crystal; symmetry; theory; remark; bulk modulus divided by modulus of rigidity; longitudinal elastic wave velocity (vl) [km/s]; S-wave velocity VS [km/s]; vm [km/s]; Debye temperature TD [K]; glass limit of κ_lat [W/(m K)]
Fe₃NiN (iron nickel nitride); Pm-3m; r²SCAN; metallic, and in good metals electrons carry most of the heat; 3.72; 6.11; 2.72; 3.07; 414; 1.3
La₂Rh₃AuGe₄ (lanthanum rhodium gold germanide); P-4m2; r²SCAN; metallic, and in good metals electrons carry most of the heat; 5.43; 4.18; 1.61; 1.82; 202; 0.57
Hf-Ni-Au-Al compound Hf₃NiAu₂Al₃; P-62m; r²SCAN; metallic, and in good metals electrons carry most of the heat; 2.07; 4.73; 2.56; 2.86; 329; 0.82
ScMgGaSn; Pmmm; r²SCAN; metallic, and in good metals electrons carry most of the heat; 1.89; 4.65; 2.59; 2.88; 315; 0.74
Sr₂MnCu₃Ge₄ (strontium manganese copper germanide); P-4m2; r²SCAN; metallic, and in good metals electrons carry most of the heat; 1.78; 4.58; 2.59; 2.89; 323; 0.77
Ca₂InRh₃O₈ (calcium indium rhodium oxide); R3m; r²SCAN; -; 4.94; 5.81; 2.32; 2.63; 335; 1.1
Ni-Sn-Bi compound NiSnBi; R-3m; r²SCAN+rVV10; metallic, and in good metals electrons carry most of the heat; 3.11; 2.95; 1.40; 1.57; 165; 0.40
SnNi₆TeSe; I4mm; r²SCAN; metallic, and in good metals electrons carry most of the heat; 2.32; 4.83; 2.53; 2.83; 346; 0.93
Sc₂FeGe₂ (scandium iron germanide); Pbam; r²SCAN; metallic, and in good metals electrons carry most of the heat; 1.46; 5.87; 3.52; 3.89; 447; 1.1
MgZn2-type Re₂Y; -; r²SCAN; metallic, and in good metals electrons carry most of the heat; 3.91; 4.57; 1.99; 2.25; 253; 0.68
Cu₂GeTeSe₂; Imm2; r²SCAN; -; 2.18; 4.19; 2.23; 2.50; 261; 0.59
Ni₂Mn₃VP₆O₂₄; P1; r²SCAN+U; -; 2.87; 7.73; 3.77; 4.24; 556; 1.6
HfTa3N6; P21/m; r²SCAN; metallic, and in good metals electrons carry most of the heat; 2.00; 6.38; 3.50; 3.90; 524; 1.5
MoLaON₂; P2₁/c; r²SCAN; metallic, and in good metals electrons carry most of the heat; 2.10; 6.79; 3.67; 4.09; 522; 1.4
Y-Sc-Mg compound YScMg₂; P4/mmm; r²SCAN; metallic, and in good metals electrons carry most of the heat; 2.16; 5.13; 2.74; 3.06; 310; 0.68
La-Ag-Zn compound La₂AgZn; P4/mmm; r²SCAN; metallic, and in good metals electrons carry most of the heat; 2.40; 3.36; 1.74; 1.95; 193; 0.42